Calculated properties

According to hybrid DFT (HSE06), CdSnPAs (space group I212121) has a cell volume V (Z = 4) of 429.7 Å³ and a volume per atom of 26.86 Å³.
According to PET-OMat-S (machine-learned potential), W3SiC4 (space group P-43m, No. 215) has a cell volume V (Z = 1) of 99.47 Å³ and a volume per atom of 12.43 Å³.